| compound | space group | functional | unit-cell volume [Å³] | number of formula units Z | volume per atom [Å³] |
|---|---|---|---|---|---|
| orthorhombic Al3Ni3Zr2Hf | No. 38 | SevenNet-l3i5 (machine-learned potential) | 286.9 | 2 | 15.94 |